We ran r2SCAN+rVV10 on NiPSe4 (C2/m) (remark: metallic, and in good metals electrons carry most of the heat) and found that its B/G is 2.01, its P-wave velocity VP is 3.54 km/s, its shear wave velocity is 1.94 km/s, its Debye-averaged speed of sound is 2.16 km/s, its θ_Debye is 236 K and its κ_min is 0.56 W/m·K.